{"compound": "ordered Cs0.5Rb0.5Ni6In7", "space_group": "P2/m", "method": "r²SCAN+rVV10", "K_0 [GPa]": 47}
{"compound": "Sc3RuAg2", "space_group": "P4/mmm", "method": "r2SCAN", "K_0 [GPa]": 103}
{"compound": "LaTe2S", "space_group": "Cmcm", "method": "r²SCAN+rVV10", "K_0 [GPa]": 48}
{"compound": "ordered AlSb0.5P0.5", "space_group": "R3m", "method": "r2SCAN", "K_0 [GPa]": 68}
{"compound": "CuAu6Al2", "space_group": "Fmmm", "method": "r2SCAN", "K_0 [GPa]": 145}
{"compound": "La3Ni2Si4", "space_group": "C2/m", "method": "r2SCAN", "K_0 [GPa]": 94}
{"compound": "HfFe2Si2", "space_group": "Pbcm", "method": "r2SCAN", "K_0 [GPa]": 171}
{"compound": "BeCdSSe", "space_group": "R3m", "method": "PBEsol", "K_0 [GPa]": 63}
{"compound": "Bi5Al3Br12", "space_group": "R-3c", "method": "r²SCAN+rVV10", "K_0 [GPa]": 19}
{"compound": "Bi2Sn2S5", "space_group": "P-3m1", "method": "r²SCAN+rVV10", "K_0 [GPa]": 41}
{"compound": "SrRh2Al10", "space_group": "Cmcm", "method": "r2SCAN", "K_0 [GPa]": 110}
{"compound": "TiRhPt2", "space_group": "P4/mmm", "method": "r2SCAN", "K_0 [GPa]": 261}